Calculated properties

| formula | symmetry | method | result |
|---|---|---|---|
| MgNi6Si6 | P6/mmm | r2SCAN | unit-cell volume (Z = 1) 155.1 Å³; volume per atom 11.93 Å³ |
| alpha-GaPO4 | P3121 | PBE | volume of the conventional unit cell 244.7 Å³; number of formula units Z 3 |